Calculated properties

When Zr3HfSe2Te6 [P2/m] is calculated with r2SCAN+rVV10, the unit cell volume is 359.6 Å³, the number of formula units Z is 1 and the volume per atom is 29.97 Å³.
We ran r2SCAN on CaZn<sub>2</sub>N<sub>2</sub> [P-3m1] and found that its unit cell volume is 61.25 Å³, its number of atoms in the cell is 5 and its volume per atom is 12.25 Å³.
We ran r2SCAN0 on ureyite (NaCrSi<sub>2</sub>O<sub>6</sub>) and found that its unit cell volume (Z = 4) is 413.6 Å³.
When Bi2TeF4 [Cm] is calculated with r2SCAN+D4, the unit cell volume is 267.8 Å³ and the number of formula units Z is 2.
We ran PBEsol on Sr9PN5 [Cm] and found that its unit cell volume is 680.7 Å³ and its number of formula units Z is 2.
We ran r2SCAN+D3(BJ) on Rh<sub>2</sub>CuAl [Fm-3m] and found that its unit cell volume (Z = 4) is 204.1 Å³.
When Cd3HgZn2Se6 [Cm] is calculated with PBE, the unit cell volume is 667.5 Å³ and the number of formula units Z is 2.
When LiMn(PO<sub>4</sub>)<sub>2</sub> [P-1] is calculated with r2SCAN+U, the unit cell volume is 124.7 Å³ and the number of atoms in the cell is 12.
When In<sub>3</sub>AlP<sub>2</sub>N<sub>2</sub> [Amm2] is calculated with PET-MAD-S 1.6 (machine-learned potential), the unit cell volume is 299.8 Å³, the number of atoms in the cell is 16 and the volume per atom is 18.74 Å³.
We ran PET-OMAD-S (machine-learned potential) on Pt<sub>2</sub>AgCu<sub>3</sub> [Amm2] and found that its unit cell volume (12 atoms) is 162.2 Å³.
We ran r2SCAN+rVV10 on C<sub>3</sub>H<sub>7</sub>NO [P-1] and found that its unit cell volume (48 atoms) is 379.7 Å³ and its volume per atom is 7.910 Å³.
When NpTe [Pm-3m] is calculated with PET-OMat-S (machine-learned potential), the unit cell volume (2 atoms) is 54.11 Å³.